Computed values

formula, symmetry, system, functional, remark, result
Rb2HfSe3, Cmcm, -, r²SCAN+rVV10, has imaginary modes; without LO-TO splitting, highest zone-center phonon 267 cm⁻¹
LiInO2 (lithium indium oxide), "I4_1/amd, No. 141", -, Boltzmann equation in r²SCAN, -, "mean width of the phonons, as a share of their frequency, at 300 K by the Boltzmann equation in r2SCAN 19.91 %"
LiNbO3-type zinc metagermanate, "R3c, No. 161", -, r²SCAN, signs depend on the cell's orientation, electrons' part of the Pockels coefficient (r33) 0.04 pm/V; electrons' part of the Pockels coefficient (r22) -0.09 pm/V; electrons' part of the Pockels coefficient (r13) -0.16 pm/V; electrons' part of the Pockels coefficient (r51) -0.17 pm/V
InGa5P3Bi3, "P3m1, No. 156", -, vdW-DF3-opt1, -, calculated band gap 0.0 eV
YB2C2, "P4/mbm, No. 127", -, r²SCAN, -, resistivity times mean free path along worst axis 15.4 ×10⁻¹⁶ Ω m²
Au5Al3, "P4/mmm, No. 123", -, r²SCAN, -, density 13.54 g/cm³; mean distance to the nearest neighbour 2.726 Å; lattice constant a 6.196 Å; lattice constant c 3.405 Å; mean distance from the Au site to its first shell of neighbours 2.957 Å
C16H12N2O5Pb, "C2/c, No. 15", "(010)-oriented surface, terminated by 2 O over 2 H", r²SCAN+rVV10, -, outer atoms move out from slab middle (O) -0.41 Å
TiGeAs, "P4/nmm, No. 129", spin-orbit: if heavy, r²SCAN, -, "resistivity at 300 K of a square wire 8 nm wide in r2SCAN, with any correction for spin-orbit coupling 34.1 μΩ cm"
Cu2SnTe3(121)/BaNiO3(10-10), -, -, r²SCAN+rVV10, this method failed a lab check: work of separation, work of separation 0.62 J/m²
wolframite-type scandium tantalate, -, Ta_i defect, r²SCAN with HSE06 band edges, -, transition level above valence band (+2/+1) 3.96 eV; transition level below conduction band (+2/+1) 1.85 eV; transition level above valence band (+1/0) 4.48 eV; transition level below conduction band (+1/0) 1.32 eV; transition level above valence band (0/-1) 4.69 eV; transition level below conduction band (0/-1) 1.11 eV
Ta5W3, "P4/mmm, No. 123", -, GGA-PBEsol, -, volume 17 Å³ per atom
SrNi2Al9, "P6/mmm, No. 191", -, r²SCAN, -, superconducting temperature at other mu star (0.10) 0.24 K; superconducting temperature at other mu star (0.16) 0.00 K
Ag2HgSiSe4, "I-42m, No. 121", -, TPSS, doubtful: it includes the strain energy of another functional's geometry, formation energy -0.2 eV per atom
Y2PdCu3Ge4, P-4m2, -, r²SCAN, -, reflectance (450 nm) 52 %; reflectance (550 nm) 52 %; reflectance (633 nm) 54 %; reflectance (650 nm) 55 %
CdGa4P4S, "R3m, No. 160", F_S defect, r²SCAN with HSE06 band edges, further charges may be stable, transition level above valence band (+1/-1) 1.20 eV; transition level below conduction band (+1/-1) 1.16 eV
La2WO6, "C2/c, No. 15", -, r²SCAN shifted to the HSE06 gap, -, onset of direct absorption at 1 per μm 4.75 eV; calculated onset above band gap 0.34 eV; onset of direct absorption at 10 per μm 5.22 eV; direct absorption at 589 nm 0.00 per μm; efficiency of an ideal solar cell 0.5 μm thick by direct absorption 0.0 %
Y3Bi2Te, Immm, -, r²SCAN+rVV10, "metallic, and in good metals electrons carry most of the heat", electronic thermal conductivity by Wiedemann Franz at 300 K (r2SCAN) 31 W/(m K); bulk over shear modulus 1.67; longitudinal sound speed 3.91 km/s; transverse sound speed 2.26 km/s; mean sound speed 2.51 km/s; Debye temperature 239 K; minimum lattice thermal conductivity 0.48 W/(m K)
Ca3Pt2In, "Immm, No. 71", -, r²SCAN, -, colour CIELAB (L*) 74; colour CIELAB (a*) -1; colour CIELAB (b*) 1; colour CIELAB (C*) 1
Sr2LaPaBi4, P2/m, -, r²SCAN+rVV10, -, energy above hull 14 meV/atom; cohesive energy 4.09 eV/atom; density 7.93 g/cm³; formation energy with spin-orbit coupling -0.961 eV/atom
a-Mg0.6Al0.4O1.2/4H-SiC interface, -, -, r²SCAN with hybrid band edges, a learned potential made the glass, hole barrier 2.837 eV
CoFe2F8, "I-42m, No. 121", -, r²SCAN+U, -, energy above hull 68 meV/atom; density 4.40 g/cm³
CsLiMoBr6, "C2, No. 5", -, r²SCAN+U+rVV10, -, energy above hull 94 meV/atom; density 3.70 g/cm³
BaMgCdBr6, "P-31c, No. 163", -, HSE, -, calculated band gap 4.8 eV
Dion–Jacobson layered perovskite rubidium calcium niobate, -, -, r²SCAN, -, shear modulus 34.2 GPa; Young's modulus 92.1 GPa; Poisson ratio 0.35; density 4.37 g/cm³; hydrostatic bulk modulus 92.5 GPa; universal anisotropy index 14